Computed values

ScCuOS (P4/nmm, tetragonal), at 5 GPa; PBEsol (remark: without LO-TO splitting); top zone-centre optical mode 604 1/cm
RbNaCdF6 (P312, trigonal); PBEsol (remark: without LO-TO splitting); top zone-centre optical mode 446 1/cm
V6Mo3MnCr2 (Cmmm, orthorhombic), uniaxial strain ε = +2.4% along [010]; PBEsol (remark: without LO-TO splitting); top zone-centre optical mode 338 1/cm
AgAuCuSbTe4 (P222, orthorhombic); PET-MAD-S 1.6 (machine-learned potential) (remark: without LO-TO splitting); top zone-centre optical mode 158 1/cm